Calculated properties

Within DFT (r2SCAN), GaPtZr in P-62m is found to have a principal component of the electric field gradient at the zirconium site of -3.86 ×10²¹ V/m², an asymmetry parameter η of the Zr EFG tensor of 0.79, an absolute value of the nuclear quadrupole coupling constant of zirconium of 16.4 MHz, a Zr NQR frequency ν_NQR (highest line) of 4.50 MHz, a principal component of the electric field gradient at the gallium site of -2.48 ×10²¹ V/m² and an asymmetry parameter η of the Ga EFG tensor of 0.84. Within r2SCAN+rVV10 with HSE06 band edges, ordered Hg0.5Zn0.5Te in P-4m2 is found to have a p-type doping limit above the VBM of -0.44 eV and an n-type doping limit below the CBM of 0.04 eV.